Computed values

r2SCAN run on BaSrCa4 [P2/m] finished: average volume per atom = 48.7 Å³/atom
r2SCAN run on Pd3Te2 [Cmcm] finished: calculated VBM–CBM gap = 0.00 eV